Calculated properties

Formula & Space group & Case & Method & Remark & Result \\
\hline
CaZn4Al2 & I4/mmm & (101) surface, 12.3 Å film & vdW-DF3-opt2 & doubtful: it includes the strain energy of another functional's geometry & surface formation energy 0.92 J/m² \\
Sr$_{2}$F$_{2}$ClBr & P4mm & - & PET-MAD-S 1.6 (machine-learned potential) & - & ΔH$_{f}$ -3.55 eV/atom \\
Ta3NbC4 & Cmmm & - & DFT (r2SCAN) & - & V$_{zz}$ at the Nb nucleus -0.21 ×10²¹ V/m²; (V$_{xx}$ − V$_{yy}$)/V$_{zz}$ at the Nb site 0.77; absolute value of eQV_zz/h at the niobium nucleus 1.60 MHz; highest ν$_{NQR}$(Nb) 0.253 MHz \\
barium orthogermanate & Pnma & at 300 K & DFT (r2SCAN) & - & κ$_{lat}$ 1.7 W/(m K); isotopically pure lattice thermal conductivity 1.7 W/(m K); κ$_{lat}$ (grain size 100 nm) 1.3 W/(m K); phonon thermal diffusivity 0.97 mm²/s; ρc_v 1.72 MJ/(m³ K); anharmonic phonon line width in % of frequency (heat-capacity-weighted average) 3.7 \\
BaCu$_{3}$Sn$_{4}$O$_{12}$ & Im$\bar{3}$ & - & r2SCAN+U & - & shear modulus 97 GPa; Young modulus 251 GPa \\
La$_{4}$GeSi & Pmmn & - & DFT (r2SCAN) & - & closest La–Ge contact distance 3.01 angstrom; d$_{NN}$(La–La) 3.09 angstrom; closest La–Si contact distance 3.15 angstrom \\
C14H13Ag2NO5P2 & P-1 & - & r2SCAN+rVV10 & - & electron effective mass along the a axis 1.0 m₀; m$_{e}$* at 7° from b 18 m₀; electron m* at 5° relative to the a–b plane normal 44 m₀ \\
NiAl(110) on MoSi-ended Mo5Si3(110) (W5Si3 structure) & - & - & r2SCAN+rVV10 & - & work of separation 3.59 J/m²; metal–substrate work of adhesion W$_{a}$ (not exceeding 2σ_metal) 3.59 J/m²; equilibrium contact angle 37 deg; interfacial spacing d 1.86 angstrom \\